First-principles data

With r²SCAN+U shifted to the HSE06 gap, we obtain for CrLiF₄ (P2₁/c, no. 14) a static refractive index n(0) of 1.53, an electronic part of the relative permittivity (ε_el) of 2.35, a 589 nm refractive index of 1.55, a static electronic birefringence of 0.045, a refractive-index anisotropy at 589 nm of 0.047 and a ν_d of 62.
With r²SCAN+rVV10 and r²SCAN, we obtain for MgSnSb2 (I-42d) (remark: signs depend on the cell's orientation) a piezoelectric tensor component e14 of 0.04 C m⁻² and a piezoelectric tensor component e36 of -0.01 C m⁻².
With DFT (PBEsol), we obtain for YbCl₂ (Pnnm, no. 58) a Θ_D (elastic) of 189.0 K.
Calculations on a (001) film of PtCu4 (about 7 Å thick, with Fe for the outermost Cu) with PBEsol+DMFT yield a maximum PM-phase persistent d-shell moment of 2.767 Bohr magnetons and a largest equal-time local magnetic moment of any d shell of 2.886 Bohr magnetons.
With DFT (PBEsol), we obtain for HfSiSe4 (I41/a) a ΔE_f of -0.68 eV/atom.
With r2SCAN meta-GGA, we obtain for ScZrFe2Si2C (Cm) a volume dependence of the magnetic moment, ∂ln m/∂ln V of 19.7 and a bulk modulus −V(∂P/∂V) of 122 GPa.
With r²SCAN+rVV10, we obtain for the (0 1 0) surface plane of (C₂H₆)(CH₄)(HCl)₂(PCl₂F) (P1, no. 1) a surface energy σ of 0.06 J m⁻².
Calculations on the (20-1) surface of Pt3Si4 (C2/m) with r2SCAN meta-GGA yield a surface energy σ of 1.09 J m⁻².
Calculations on Zn₈Au₃Ba₃ (Immm, no. 71) with r2SCAN meta-GGA yield a CIELAB lightness of 77, a color coordinate a* of 4, a color parameter b* of 3 and a C*_ab of 5.
Calculations on Rh₂Ni₆Mn (C2/m, no. 12) with r2SCAN meta-GGA yield an average volume per atom of 11.7 Å3/atom.
With DFT (PBEsol), we obtain for BiTlAg₂Cl₆ (R3, no. 146) a ΔE_f of -0.79 eV/atom.
Calculations on Ga₂Co₂La₂C (C2/m, no. 12) with r2SCAN meta-GGA (remark: The state that began with all its spins parallel has lost its moments, and lies 25 meV per spin above this order in r2SCAN, which is far less than parallel spins do in the model. So its spins don't follow the model, and none of these values can be relied on) yield a Curie–Weiss θ of -202 K.